{"formula": "C7H10O5", "sg": "P1", "xc": "r²SCAN+rVV10", "vibrational free energy at 50 K [meV atom⁻¹]": 220, "vibrational free energy at 100 K [meV atom⁻¹]": 219, "vibrational free energy at 200 K [meV atom⁻¹]": 214, "vibrational free energy at 298 K [meV atom⁻¹]": 206, "vibrational free energy at 600 K [meV atom⁻¹]": 164, "vibrational free energy at 1000 K [meV atom⁻¹]": 75}
{"formula": "Ni2NbB2", "sg": "Cmc21", "xc": "DFT-r2SCAN", "reflectivity (450 nm) [%]": 49, "reflectivity (550 nm) [%]": 53, "reflectivity (633 nm) [%]": 55, "reflectivity (650 nm) [%]": 55}
{"formula": "RaAgSF", "sg": "P4/nmm", "case": "+3% uniaxial strain along [001], other dimensions held", "xc": "DFT-PBEsol", "electron band mass [m_e]": 0.25}
{"formula": "fergusonite lanthanum niobate", "case": "strontium replacing lanthanum, sublattice concentration 1/4", "xc": "BEEF-vdW", "remark": "doubtful: it includes the strain energy of another functional's geometry", "substitution energy E_sub [eV]": 3.64}
{"formula": "Al3AgAs2Se2", "sg": "P-4m2", "xc": "DFT-HSE06", "computed widest gap in the density of states around E_F [eV]": 2.083, "computed highest occupied to lowest unoccupied eigenvalue gap [eV]": 2.083}
{"formula": "Pd4SrO8", "sg": "R-3m", "case": "600 K", "xc": "DFT-r2SCAN", "ω at 50% κ_ph accumulation (100 nm grains) [1/cm]": 104, "ω at 90% κ_ph accumulation (100 nm grains) [1/cm]": 320}
{"formula": "V3S4", "sg": "P63/m", "case": "at 600 K", "xc": "DFT-r2SCAN", "κ_L along a [W/m-K]": 1.8, "lattice contribution to the b-axis thermal conductivity [W/m-K]": 1.8, "κ_L along c [W/m-K]": 4.0}
{"formula": "AgCu3Sr2Sb4", "sg": "P-4m2", "xc": "DFT-r2SCAN", "elastic modulus c11 [GPa]": 88.4, "elastic modulus c12 [GPa]": 53.1, "elastic modulus c13 [GPa]": 51.3, "elastic modulus c33 [GPa]": 96.2, "elastic modulus c44 [GPa]": 26.2, "elastic modulus c66 [GPa]": 26.3}
{"formula": "potassium aluminate", "sg": "P63/mmc", "xc": "r²SCAN+D3(BJ)-ATM", "static dielectric constant": 8.9}
{"formula": "Zn2LiRbO3", "sg": "P42/mnm", "xc": "r²SCAN shifted to the HSE06 gap", "n(0)": 1.82, "high-frequency dielectric constant": 3.30, "589 nm refractive index": 1.86, "double refraction at long wavelengths": 0.001, "birefringence at 589 nm": 0.001, "Abbe's number": 26}
{"formula": "SnHfS2Se2", "sg": "C2/m", "xc": "r²SCAN+rVV10", "mean Sn-site bond distance (CN = 6) [Å]": 2.656}
{"formula": "Ti3Y2O7S2", "sg": "Cmc21", "xc": "DFT-HSE06", "average volume per atom [Å^3/atom]": 14.7}
{"formula": "hexagonal CaAgAs (0001)/trigonal hafnium disulfide (0001) junction", "xc": "r²SCAN+rVV10", "work of separation per unit area [J m-2]": 0.721, "minimum interfacial distance [Å]": 2.78}
{"formula": "Bi2TlMg2Rb", "sg": "P4mm", "xc": "r²SCAN+rVV10", "number of electrons in occupied 4p states per Rb atom": 6.0, "band center ε_4p − E_VBM of occupied Rb states [eV]": -11.99, "number of electrons in occupied 6s states per Tl atom": 1.9, "band center ε_6s − E_VBM of occupied Tl states [eV]": -5.82, "number of electrons in occupied 6p states per Tl atom": 1.3, "number of electrons in occupied 6s states per Bi atom": 1.8}
{"formula": "ordered CuBSe1.5S0.5", "sg": "C2", "case": "600 K", "xc": "DFT-r2SCAN", "frequency below which phonons contribute 50% of κ_L [1/cm]": 45, "frequency below which phonons contribute 90% of κ_L [1/cm]": 94}
{"formula": "GaMgAgTe3", "sg": "Cm", "case": "conduction electrons", "xc": "HSE06 with spin–orbit coupling", "Seebeck coefficient at 300 K and a carrier concentration of 1e+18 cm⁻³ [μV K⁻¹]": -334, "Seebeck coefficient at 300 K and a carrier concentration of 1e+19 cm⁻³ [μV K⁻¹]": -187, "Seebeck coefficient at 300 K and a carrier concentration of 1e+20 cm⁻³ [μV K⁻¹]": -80, "Seebeck coefficient at 300 K and a carrier concentration of 1e+21 cm⁻³ [μV K⁻¹]": -22}